- Zn4S2SeTe (space group Pm, monoclinic): DFT (r2SCAN) shortest bond length from Te to its first coordination sphere 2.577 Å, distance from Te to its farthest first-shell neighbor 2.614 Å